DFT results

Q: What does r²SCAN give for LiCdPO$_{4}$ (Pna2$_{1}$)?
A: The percent change of axes for 1 percent of volume (a) is 0.35, the percent change of axes for 1 percent of volume (b) is 0.45 and the percent change of axes for 1 percent of volume (c) is 0.20.